DFT results

WMo<sub>2</sub>Cr (F-43m) ((001)-plane biaxial strain: -0.75%) was studied in BEEF-vdW, where its volume equals 15 Å³/atom. Within SevenNet-l3i5 (machine-learned potential), PdCoPt<sub>4</sub> (Pmmm) is found to have a volume of 15 Å³/atom. Ba<sub>3</sub>BrCl<sub>5</sub> (Amm2) was studied in optB88-vdW, where its volume equals 30 Å³/atom. Within r2SCAN+rVV10, a disordered solid solution of CuGaTe<sub>0.75</sub>S<sub>1.25</sub> (I-42d) is found to have a volume of 21 Å³/atom.